Simulation summary

Calculations on orthorhombic Ni1 Te2 Zr1 [Cmce] with r2SCAN+rVV10 yield a wavelength (dip in reflectance) of 520 nm and a reflectance (dip in reflectance) of 34 %.

Calculations on monoclinic La1 Na3 Nd2 S6 [C2/m] with r2SCAN+rVV10 yield a formation energy of -2.10 eV/atom.

Calculations on RbTlTcBr6 [C2/c] with r2SCAN+rVV10 yield a field gradient Vzz (Rb) of -2.09 ×10²¹ V/m², a field gradient's asymmetry (Rb) of 0.70, a quadrupole coupling size (Rb) of 6.76 MHz, a highest NQR line (Rb) of 3.64 MHz, a field gradient Vzz (Tl) of 8.94 ×10²¹ V/m² and a field gradient's asymmetry (Tl) of 0.20.

With r2SCAN meta-GGA, we obtain for monoclinic Co1 Pu1 S3 Tl1 [P2₁/m] an energy above hull of 55 meV/atom, a cohesive energy of 4.30 eV/atom, a density of 6.56 g/cm³ and a formation energy with spin-orbit coupling of -1.120 eV/atom.